Computed values

[r2SCAN] orthorhombic Co1 Zr5 (space group No. 65): near-Fermi-level density of states (DOS, window half-width ≈ 0.2 eV) = 1.184 states/eV per atom
[r2SCAN+rVV10] AcMgGeI (space group R-3m): electron density-of-states effective mass = 1.4 m_e, conduction-band effective DOS at 300 K = 4e+19 cm^-3, spacing of the two lowest CBs = 0.15 eV, effective mass (holes) = 3.1 m_e, hole DOS effective mass = 5.1 m_e, hole effective density of states (Nv) at 300 K = 2.9e+20 cm^-3
[r2SCAN] orthorhombic Ba4Y2Cu7O15 (Y-247) (space group No. 65): largest atomic magnetic moment = 0.45 Bohr magnetons, saturation magnetization = 0.00 T, magnitude of the spin polarisation P at the Fermi energy = 0.00 %, energy change from FM to the most stable non-FM ordering = -37 meV per magnetic atom
[r2SCAN] rhombohedral ordered In0.4Al0.6P0.4Sb0.6 (space group No. 160), keeping the In2Al3As2Sb3 lattice: min. optical phonon freq. at Γ (imag. as negative) = 35.09 cm⁻¹